First-principles data

Calculations on Li2SrSnTe4 in I-42m with DFT-r2SCAN yield a conventional cell volume of 518.2 Å³ and a number of atoms in the cell of 16.
With GFN1-xTB (tight binding), we obtain for Al4 As1 P2 Sb1 in P-42m a conventional cell volume of 177.5 Å³ and a number of formula units Z of 1.
With DFT-PBE, we obtain for Co5 Li1 in C2/m a conventional cell volume (12 atoms) of 131.5 Å³.
Calculations on Ba3 C1 in P6<sub>3</sub>/mcm with DFT-PBEsol yield a conventional cell volume of 352.9 Å³, a number of atoms in the cell of 8 and a volume per atom of 44.12 Å³.